Within revTPSS, YFeCo4 intermetallic [No. 216] is found to have a ΔH_f of 0.00 eV per atom.